DFT-r2SCAN predicts that Al3Co2W (space group P4/mmm, no. 123) has a unit cell volume of 75.24 Å³ and a number of atoms in the cell of 6.
DFT-PBEsol gives BeCd2MgS4 (space group P3m1, no. 156) a unit cell volume of 172.4 Å³, a number of atoms in the cell of 8 and a volume per atom of 21.55 Å³.